At the r2SCAN level, Bi<sub>3</sub>NSc<sub>5</sub> (#193) shows an energy above the convex hull of 93 meV/atom, an energy of cohesion of 4.52 eV/atom, a N(E<sub>F</sub>) of 0.66 per eV per atom, a band-structure Sommerfeld coefficient γ<sub>band</sub> of 14.04 mJ/(mol K²), a crystal density of 7.49 g cm⁻³ and a formation energy with SOC of -0.962 eV/atom. At the r2SCAN level, CoNi2Ga4 (I4/mmm) shows an energy above the convex hull of 84 meV/atom, an energy of cohesion of 3.90 eV/atom, a N(E<sub>F</sub>) of 0.40 per eV per atom, a band-structure Sommerfeld coefficient γ<sub>band</sub> of 6.58 mJ/(mol K²) and a crystal density of 8.19 g cm⁻³. According to r2SCAN, AuSb<sub>2</sub>Zr (#38) has an energy above the convex hull of 53 meV/atom, an energy of cohesion of 4.01 eV/atom, a N(E<sub>F</sub>) of 0.59 per eV per atom, a band-structure Sommerfeld coefficient γ<sub>band</sub> of 5.52 mJ/(mol K²), a crystal density of 9.58 g cm⁻³ and a formation energy with SOC of -0.462 eV/atom. According to r2SCAN, IrLaNiSn<sub>2</sub> (#129) has an energy above the convex hull of 0.0 meV/atom, an energy of cohesion of 5.09 eV/atom, a N(E<sub>F</sub>) of 0.43 per eV per atom, a band-structure Sommerfeld coefficient γ<sub>band</sub> of 5.05 mJ/(mol K²), a crystal density of 10 g cm⁻³ and a formation energy with SOC of -0.635 eV/atom. At the r2SCAN level, B<sub>6</sub>Cr<sub>2</sub>Y (#71) shows an energy above the convex hull of 33 meV/atom, an energy of cohesion of 5.91 eV/atom, a N(E<sub>F</sub>) of 0.33 per eV per atom, a band-structure Sommerfeld coefficient γ<sub>band</sub> of 7.02 mJ/(mol K²) and a crystal density of 5.17 g cm⁻³. According to r2SCAN+rVV10, Ce<sub>3</sub>Na<sub>3</sub>PuS<sub>8</sub> (#166) has an energy above the convex hull of 29 meV/atom, an energy of cohesion of 5.00 eV/atom, a N(E<sub>F</sub>) of 0.97 per eV per atom, a band-structure Sommerfeld coefficient γ<sub>band</sub> of 34.2 mJ/(mol K²) and a crystal density of 4.31 g cm⁻³. At the r2SCAN level, Ba<sub>3</sub>Fe<sub>3</sub>N<sub>5</sub> (#2) shows an energy above the convex hull of 15 meV/atom, an energy of cohesion of 4.56 eV/atom, a N(E<sub>F</sub>) of 0.19 per eV per atom, a band-structure Sommerfeld coefficient γ<sub>band</sub> of 5.1 mJ/(mol K²) and a crystal density of 5.80 g cm⁻³. At the r2SCAN level, Ag<sub>5</sub>MgSc<sub>6</sub> (#71) shows an energy above the convex hull of 6 meV/atom, an energy of cohesion of 3.58 eV/atom, a N(E<sub>F</sub>) of 0.70 per eV per atom, a band-structure Sommerfeld coefficient γ<sub>band</sub> of 19.9 mJ/(mol K²) and a crystal density of 5.67 g cm⁻³. According to r2SCAN, Sc2CoZn3 (R-3m) has an energy above the convex hull of 37 meV/atom, an energy of cohesion of 3.20 eV/atom, a N(E<sub>F</sub>) of 0.53 per eV per atom, a band-structure Sommerfeld coefficient γ<sub>band</sub> of 7.44 mJ/(mol K²) and a crystal density of 6.06 g cm⁻³. At the r2SCAN level, GaHf<sub>6</sub>P<sub>2</sub> (#189) shows an energy above the convex hull of 79 meV/atom, an energy of cohesion of 6.14 eV/atom, a N(E<sub>F</sub>) of 0.22 per eV per atom, a band-structure Sommerfeld coefficient γ<sub>band</sub> of 4.77 mJ/(mol K²), a crystal density of 12.02 g cm⁻³ and a formation energy with SOC of -0.835 eV/atom. According to r2SCAN+U, BaMn<sub>2</sub>CmO<sub>5</sub> (#123) has an energy above the convex hull of 0.0 meV/atom, a N(E<sub>F</sub>) of 0.09 per eV per atom, a band-structure Sommerfeld coefficient γ<sub>band</sub> of 0.24 ×10⁻⁴ k_B/K per atom, a crystal density of 7.86 g cm⁻³, a net magnetic moment of 6.96 μB per formula unit and a formation energy with SOC of -2.741 eV/atom. At the r2SCAN level, Ru<sub>2</sub>VZr (#225) shows an energy above the convex hull of 111 meV/atom, an energy of cohesion of 6.15 eV/atom, a N(E<sub>F</sub>) of 0.55 per eV per atom, a band-structure Sommerfeld coefficient γ<sub>band</sub> of 5.20 mJ/(mol K²) and a crystal density of 9.26 g cm⁻³. According to r2SCAN, Al<sub>2</sub>AuCu<sub>5</sub> (#55) has an energy above the convex hull of 21 meV/atom, an energy of cohesion of 3.96 eV/atom, a N(E<sub>F</sub>) of 0.29 per eV per atom, a band-structure Sommerfeld coefficient γ<sub>band</sub> of 5.44 mJ/(mol K²), a crystal density of 9.15 g cm⁻³ and a formation energy with SOC of -0.210 eV/atom. At the r2SCAN level, Ti3Pt4In (Pmma) shows an energy above the convex hull of 80 meV/atom, an energy of cohesion of 5.75 eV/atom, a N(E<sub>F</sub>) of 0.63 per eV per atom, a band-structure Sommerfeld coefficient γ<sub>band</sub> of 11.84 mJ/(mol K²), a crystal density of 13.51 g cm⁻³ and a formation energy with SOC of -0.839 eV/atom. At the r2SCAN level, Au<sub>4</sub>FRb<sub>6</sub> (#128) shows an energy above the convex hull of 11 meV/atom, an energy of cohesion of 2.49 eV/atom, a N(E<sub>F</sub>) of 0.35 per eV per atom, a band-structure Sommerfeld coefficient γ<sub>band</sub> of 9.0 mJ/(mol K²), a crystal density of 5.61 g cm⁻³ and a formation energy with SOC of -0.723 eV/atom. At the r2SCAN level, Pd<sub>7</sub>SbTe<sub>2</sub> (#139) shows an energy above the convex hull of 75 meV/atom, an energy of cohesion of 3.88 eV/atom, a N(E<sub>F</sub>) of 0.50 per eV per atom, a band-structure Sommerfeld coefficient γ<sub>band</sub> of 11.8 mJ/(mol K²), a crystal density of 10.05 g cm⁻³ and a formation energy with SOC of -0.290 eV/atom. At the r2SCAN level, Al<sub>8</sub>Cu<sub>4</sub>Mg (#139) shows an energy above the convex hull of 51 meV/atom, an energy of cohesion of 3.69 eV/atom, a N(E<sub>F</sub>) of 0.23 per eV per atom, a band-structure Sommerfeld coefficient γ<sub>band</sub> of 7.0 mJ/(mol K²) and a crystal density of 4.28 g cm⁻³. At the r2SCAN level, Pd<sub>4</sub>Sc<sub>3</sub>Ti (#139) shows an energy above the convex hull of 47 meV/atom, an energy of cohesion of 4.93 eV/atom, a N(E<sub>F</sub>) of 0.80 per eV per atom, a band-structure Sommerfeld coefficient γ<sub>band</sub> of 15.12 mJ/(mol K²) and a crystal density of 7.28 g cm⁻³. At the r2SCAN level, Ca2Ir3Ga (R-3m) shows an energy above the convex hull of 18 meV/atom, an energy of cohesion of 5.32 eV/atom, a N(E<sub>F</sub>) of 0.65 per eV per atom, a band-structure Sommerfeld coefficient γ<sub>band</sub> of 9.18 mJ/(mol K²), a crystal density of 11.31 g cm⁻³ and a formation energy with SOC of -0.589 eV/atom. According to r2SCAN, Ni<sub>5</sub>Pt<sub>7</sub> (#6) has an energy above the convex hull of 48 meV/atom, an energy of cohesion of 5.33 eV/atom, a N(E<sub>F</sub>) of 0.79 per eV per atom, a band-structure Sommerfeld coefficient γ<sub>band</sub> of 22.3 mJ/(mol K²), a crystal density of 16.81 g cm⁻³ and a formation energy with SOC of -0.070 eV/atom. According to r2SCAN, Sc3PaS6 (P21/m) has an energy above the convex hull of 21 meV/atom, an energy of cohesion of 5.73 eV/atom, a N(E<sub>F</sub>) of 0.32 per eV per atom, a band-structure Sommerfeld coefficient γ<sub>band</sub> of 7.6 mJ/(mol K²), a crystal density of 4.54 g cm⁻³ and a formation energy with SOC of -2.110 eV/atom. At the r2SCAN level, AlCa<sub>2</sub>Li (#225) shows an energy above the convex hull of 0.0 meV/atom, an energy of cohesion of 2.50 eV/atom, a N(E<sub>F</sub>) of 0.63 per eV per atom, a band-structure Sommerfeld coefficient γ<sub>band</sub> of 5.92 mJ/(mol K²) and a crystal density of 1.71 g cm⁻³. According to r2SCAN, FePd<sub>3</sub>Sc<sub>4</sub> (#123) has an energy above the convex hull of 54 meV/atom, an energy of cohesion of 4.80 eV/atom, a N(E<sub>F</sub>) of 0.70 per eV per atom, a band-structure Sommerfeld coefficient γ<sub>band</sub> of 13.28 mJ/(mol K²) and a crystal density of 6.59 g cm⁻³. At the r2SCAN level, GaScY (#189) shows an energy above the convex hull of 0.0 meV/atom, an energy of cohesion of 4.23 eV/atom, a N(E<sub>F</sub>) of 0.53 per eV per atom, a band-structure Sommerfeld coefficient γ<sub>band</sub> of 3.75 mJ/(mol K²) and a crystal density of 4.71 g cm⁻³.